Computed values

We ran r²SCAN+rVV10 on 1L MoTe2 supported on Ru (11-20) and found that its unrelaxed work of separation is 1.858 J/m², its spacing is 2.434 Å, its work function of the contact is 4.464 eV and its change of vacuum level on adding the sheet is -0.121 eV. We ran r²SCAN+rVV10 on 1L PdSe2 supported on Ta (100) (remark: the sheet didn't stay whole) and found that its unrelaxed work of separation is 6.418 J/m², its spacing is 1.585 Å, its work function of the contact is 3.881 eV and its change of vacuum level on adding the sheet is 1.368 eV. We ran r²SCAN+rVV10 on 1L PdSe2 supported on ZrSiSe and found that its unrelaxed work of separation is 0.279 J/m², its spacing is 3.162 Å, its work function of the contact is 4.906 eV and its change of vacuum level on adding the sheet is 0.072 eV. When 1L WS2 supported on TaSe2 is calculated with r²SCAN+rVV10, the unrelaxed work of separation is 0.304 J/m², the spacing is 3.381 Å, the work function of the contact is 5.623 eV and the change of vacuum level on adding the sheet is -0.125 eV. We ran r²SCAN+rVV10 on 1L ZrS2 supported on Sb (01-12) and found that its unrelaxed work of separation is 0.367 J/m² and its work function of the contact is 4.409 eV. When 1L MoS2 supported on NiSi2 (111) is calculated with r²SCAN+rVV10, the unrelaxed work of separation is 0.373 J/m², the spacing is 3.05 Å, the work function of the contact is 4.67 eV and the change of vacuum level on adding the sheet is 0.0931 eV. When 1L WSi2N4 supported on Sn (100) is calculated with r²SCAN+rVV10, the unrelaxed work of separation is 0.323 J/m², the spacing is 3.56 Å, the work function of the contact is 4.24 eV and the change of vacuum level on adding the sheet is -0.278 eV. When 1L ZrS3 supported on TiTe2 is calculated with r²SCAN+rVV10, the unrelaxed work of separation is 0.272 J/m², the spacing is 3.538 Å, the work function of the contact is 4.909 eV and the change of vacuum level on adding the sheet is 0.010 eV. When 1L WS2 supported on Co (0001) is calculated with r²SCAN+rVV10, the unrelaxed work of separation is 1.10 J/m², the spacing is 2.26 Å, the work function of the contact is 5.19 eV and the change of vacuum level on adding the sheet is -0.635 eV. We ran r²SCAN+rVV10 on 1L BiOI supported on Ir (110) and found that its unrelaxed work of separation is 0.985 J/m², its spacing is 2.546 Å and its work function of the contact is 4.987 eV. When 1L ZrS2 supported on NiSi2 (110) is calculated with r²SCAN+rVV10, the unrelaxed work of separation is 0.409 J/m², the spacing is 3.047 Å, the work function of the contact is 4.788 eV and the change of vacuum level on adding the sheet is 0.562 eV. When 1L SnSe supported on Rh (100) is calculated with r²SCAN+rVV10 (remark: the sheet didn't stay whole), the unrelaxed work of separation is 3.19 J/m², the spacing is 1.95 Å, the work function of the contact is 5.20 eV and the change of vacuum level on adding the sheet is -1.20 eV. We ran r²SCAN+rVV10 on 1L MoTe2 supported on AuIn2 (111) and found that its unrelaxed work of separation is 0.469 J/m², its spacing is 2.974 Å, its work function of the contact is 4.215 eV and its change of vacuum level on adding the sheet is 0.025 eV. We ran r²SCAN+rVV10 on 1L antimonene supported on Os (0001) and found that its unrelaxed work of separation is 1.800 J/m², its spacing is 2.465 Å, its work function of the contact is 5.479 eV and its change of vacuum level on adding the sheet is -1.006 eV. When monolayer h-BN on Tl(0001) is calculated with r²SCAN+rVV10, the unrelaxed work of separation is 0.293 J/m², the spacing is 3.537 Å, the work function of the contact is 3.583 eV and the change of vacuum level on adding the sheet is -0.413 eV. When 1L Bi2Te3 supported on IrO2 (110) is calculated with r²SCAN+rVV10 (remark: the sheet didn't stay whole), the unrelaxed work of separation is 1.38 J/m², the spacing is 1.74 Å, the work function of the contact is 6.01 eV and the change of vacuum level on adding the sheet is -1.14 eV. When 1L PtSe2 supported on ZrN (100) is calculated with r²SCAN+rVV10, the unrelaxed work of separation is 1.62 J/m², the spacing is 2.78 Å, the work function of the contact is 2.17 eV and the change of vacuum level on adding the sheet is 2.51 eV. When monolayer InSe on Pb(100) is calculated with r²SCAN+rVV10, the unrelaxed work of separation is 0.320 J/m², the spacing is 3.20 Å, the work function of the contact is 3.95 eV and the change of vacuum level on adding the sheet is 0.301 eV. We ran r²SCAN+rVV10 on 1L MoSi2N4 supported on HfSiS and found that its unrelaxed work of separation is 0.317 J/m², its spacing is 3.28 Å, its work function of the contact is 4.75 eV and its change of vacuum level on adding the sheet is -0.0807 eV. We ran r²SCAN+rVV10 on 1L PtS2 supported on Ru (11-20) (remark: the sheet didn't stay whole) and found that its unrelaxed work of separation is 5.39 J/m², its spacing is 1.37 Å, its work function of the contact is 4.46 eV and its change of vacuum level on adding the sheet is 1.14 eV. We ran r²SCAN+rVV10 on monolayer α-In2Se3 (tetrahedral In down) on Cd(0001) and found that its unrelaxed work of separation is 0.360 J/m², its spacing is 3.331 Å, its work function of the contact is 3.904 eV and its change of vacuum level on adding the sheet is 1.519 eV. When 1L BiOCl supported on ZrN (100) is calculated with r²SCAN+rVV10, the unrelaxed work of separation is 0.948 J/m², the spacing is 2.77 Å, the work function of the contact is 2.16 eV and the change of vacuum level on adding the sheet is 1.77 eV. We ran r²SCAN+rVV10 on 1L SnSe supported on Re (0001) (remark: the sheet didn't stay whole) and found that its unrelaxed work of separation is 3.042 J/m², its spacing is 2.466 Å, its work function of the contact is 5.021 eV and its change of vacuum level on adding the sheet is -0.580 eV. We ran r²SCAN+rVV10 on 1L ZrNCl supported on HfTe2 and found that its unrelaxed work of separation is 0.202 J/m², its spacing is 3.55 Å, its work function of the contact is 4.97 eV and its change of vacuum level on adding the sheet is -0.0831 eV. When 1L WSi2N4 supported on Al (111) is calculated with r²SCAN+rVV10, the unrelaxed work of separation is 0.323 J/m², the spacing is 3.53 Å, the work function of the contact is 4.13 eV and the change of vacuum level on adding the sheet is -0.473 eV. When 1L MoSe2 supported on Rh (100) is calculated with r²SCAN+rVV10, the unrelaxed work of separation is 1.50 J/m², the spacing is 2.30 Å, the work function of the contact is 5.20 eV and the change of vacuum level on adding the sheet is -0.553 eV. When monolayer PtSe2 on CoSi2(110) is calculated with r²SCAN+rVV10, the unrelaxed work of separation is 0.935 J/m², the spacing is 2.368 Å, the work function of the contact is 5.052 eV and the change of vacuum level on adding the sheet is -0.121 eV. We ran r²SCAN+rVV10 on 1L GeSe supported on VS2 and found that its unrelaxed work of separation is 0.364 J/m², its spacing is 3.21 Å, its work function of the contact is 5.660 eV and its change of vacuum level on adding the sheet is -0.583 eV. We ran r²SCAN+rVV10 on 1L WS2 supported on IrO2 (110) and found that its unrelaxed work of separation is 0.577 J/m², its spacing is 2.148 Å, its work function of the contact is 6.014 eV and its change of vacuum level on adding the sheet is -0.663 eV.